DFT-r2SCAN predicts that Sr4Zr4O11 [P1] (T = 300 K) has a cubic forces at classical thermal displacements percent of harmonic of 15, a four phonon percent of heat carrying phonons scattering of 14 and a tunnelling percent of conductivity of 32.
r²SCAN+rVV10 with HSE06 band edges gives F_Te in TlLuTe2 [R-3m] (Δμ at the growth limit of lowest defect ΔHf) a formation energy with Fermi level at valence band top (charge +1) of 1.49 eV, a formation energy with Fermi level at valence band top (charge 0) of 2.02 eV and a formation energy with Fermi level at valence band top (charge -1) of 3.22 eV.
DFT-HSE06 predicts that Ca6VN5 [P6_3/mcm] has a calculated least direct gap of 2.06 eV and a calculated band gap with spin-orbit coupling of 2.06 eV.
PET-OMat-S (machine-learned potential) predicts that Ta3MoW2B6 [C2] has an energy of formation of -0.63 eV per atom.
r²SCAN+rVV10 predicts that YOF(0001) deposited on LiF(100) has a work of separation of 0.375 J/m², a shortest distance across of 1.93 Å and an interface dipole of 0.698 eV.
DFT-r2SCAN gives Mg2Au4ZnIn [R-3m] a bulk modulus of 103 GPa.
DFT-r2SCAN predicts that K3Li2TlF9 [P-3m1] has a nearest neighbours (Li–F) of 1.94 Å, a nearest neighbours (Tl–F) of 2.15 Å and a nearest neighbours (K–F) of 2.79 Å.
r²SCAN with HSE06 band edges gives N_Al in YAl3N4 [Cm] (at (0.75, 0, 0.41) on Wyckoff site 2a, growth optimized to form this defect) (remark: further charges may be stable) a formation energy with Fermi level in mid gap of 5.55 eV.
DFT-r2SCAN predicts that MgSi(BO3)2 [R-3] has an energy of formation of -2.78 eV per atom.
r²SCAN+rVV10 gives Sr3TlBi2 [Immm] an electrons per atom (filled shells, Tl 6s) of 1.8, a band centre from the Fermi level (filled shells, Tl 6s) of -6.13 eV, an electrons per atom (filled shells, Tl 6p) of 2.1, a band centre from the Fermi level (filled shells, Tl 6p) of -1.53 eV, an electrons per atom (filled shells, Bi 6s) of 1.8 and a band centre from the Fermi level (filled shells, Bi 6s) of -10.01 eV.
r²SCAN+rVV10 gives P-43m Cu3TaS4(100) on P42/nmc ZrO2(001) a shortest distance across of 1.88 Å.
DFT-r2SCAN predicts that the 121Sb Mössbauer effect in hexagonal LiZnSb [P6_3mc] has an isomer shift against InSb (Sb) of 1.29 mm/s, a quadrupole coupling (Sb) of -1.10 mm/s, a field gradient Vzz (Sb) of 2.51 ×10²¹ V/m² and a field gradient's asymmetry (Sb) of 0.00.
DFT-r2SCAN predicts that HfPt5Zn2 [I4/mmm] has a volume of 15.2 Å³ per atom.
DFT-r2SCAN predicts that Cu3GaAl2Se6 [C2] has a largest shear thickness coupling k2 of 0.0 %, a largest clamped film e31f of 0.04 C/m² and a largest harvesting figure of 0.02 GPa.
MS2 predicts that BaPtAl2 [R3m] has a density of states within about 0.2 eV of the Fermi level of 0.710 states/eV per atom and a mean Fermi velocity of 3.544 10⁵ m/s.
DFT-r2SCAN predicts that PdAu3Al2 [C2/m] has a mean Bader charge (Pd) of -1.65 e, a mean Bader charge (Au) of -0.64 e and a mean Bader charge (Al) of 1.79 e.
DFT-r2SCAN gives La2YCuS5 [Pnma] an electrons per atom (filled shells, La 5d) of 1.7, an electrons per atom (filled shells, La 4f) of 0.2, a band centre from the valence band top (filled shells, La 4f) of -2.06 eV, an electrons per atom (filled shells, Y 4d) of 1.8, an electrons per atom (filled shells, Cu 3d) of 9.7 and a band centre from the valence band top (filled shells, Cu 3d) of -1.78 eV.
r²SCAN+rVV10 gives Cs2P2Se6 [Immm] a volume of 32.2 Å³ per atom.
r²SCAN + SOC gives hole transport in C10H18O4Pb [P-1] a Seebeck coefficient at 600 K (doping 1e+18 per cm³) of 714 μV/K, a Seebeck coefficient at 600 K (doping 1e+19 per cm³) of 516 μV/K, a Seebeck coefficient at 600 K (doping 1e+20 per cm³) of 317 μV/K and a Seebeck coefficient at 600 K (doping 1e+21 per cm³) of 113 μV/K.
r²SCAN+rVV10 predicts that Cs2Te5 [Cmcm] has an elastic constant (C11) of 26.9 GPa, an elastic constant (C12) of 5.9 GPa, an elastic constant (C13) of 17.7 GPa, an elastic constant (C22) of 33.4 GPa, an elastic constant (C23) of 6.2 GPa and an elastic constant (C33) of 38.4 GPa.
DFT-r2SCAN predicts that Ag5SnSe6 [C2/m] has a states at the Fermi level of 0.44 per eV per atom.
DFT-r2SCAN gives ScHfPt4Ge2 [Amm2] a states at Fermi level with spin-orbit coupling of 0.28 per eV per atom.
r²SCAN+rVV10 shifted to the HSE06 gap gives KCuOsCl6 [C2] a calculated onset above band gap of 0.08 eV, an onset of direct absorption at 10 per μm of 1.07 eV and an efficiency of an ideal solar cell 0.5 μm thick by direct absorption of 22.4 %.
DFT-r2SCAN predicts that Sc2SbTe [R-3m] has a density of 5.51 g/cm³, an energy above competing phases of 34 meV/atom, a cohesive energy of 4.45 eV/atom and a states at Fermi level of 0.53 per eV per atom.